Compound  Space group  Method  r2SCAN isobaric heat capacity at 300 K [J/(mol K)]
Sr6Mg23  Fm-3m  r2SCAN, quasi-harmonic to first order, at constant pressure, with the electrons' part, if any  716